Computed values

r²SCAN predicts that Mg1 S2 Se2 Zn3 in R3m (uniaxial ε_[0001] = +1%, ε_⊥ = 0) has a lowest Γ-point phonon frequency excluding acoustic modes (imaginary reported as negative) of 46.51 cm^-1, a ⟨ε_∞⟩ of 5.370, a mean long-wavelength refractive index of 2.317 and an optical anisotropy Δn (n_e − n_o) of -0.006.
r²SCAN predicts that P1 Pt1 Ti1 in P-62m has a λ at the reflectance dip of 390 nm and a reflectance R(λ_dip) of 43 %.
r²SCAN predicts that CaIn2Ga in I4/mmm has an optical dielectric constant (real part, 633 nm) of -21 and an imaginary permittivity ε″ at 633 nm of 20.
HSE06 + SOC gives holes in Al3 In1 P4 in P-43m a thermoelectric power at 300 K and a carrier density of 1e+18 cm⁻³ of 584 uV/K, a thermoelectric power at 300 K and a carrier density of 1e+19 cm⁻³ of 388 uV/K, a thermoelectric power at 300 K and a carrier density of 1e+20 cm⁻³ of 204 uV/K and a thermoelectric power at 300 K and a carrier density of 1e+21 cm⁻³ of 65 uV/K.
HSE06 gives the (110) surface of Mg2C in Fm-3m (ending in half a plane of Mg2C over Mg2C, from the bulk band edges) an E_vac − E_CBM of 2.7 eV.
r²SCAN gives Al3 Pt1 Sc3 Si2 in P-62m a shear modulus G of 80.2 GPa, a Young's modulus (Y) of 197 GPa, a Poisson ratio of 0.23, a crystal density of 5.04 g/cm^3, a bulk modulus −V(∂P/∂V) of 119 GPa and a universal anisotropy factor A_U of 0.22.
r²SCAN predicts that Bi1 F5 Ge1 in P1 has a max. EO coefficient r_ij of 11.3 pm/V, a maximum n³r of 56.1 pm/V and a largest electro-optic n³r normalised to the permittivity along the field of 4.98 pm/V.
HISS gives Co2 Cr1 Mn1 Zr2 in Cmcm (remark: doubtful: it relaxed to a cell whose proportions differ from the given one's by over 8%) an atomic volume of 18 Å^3/atom.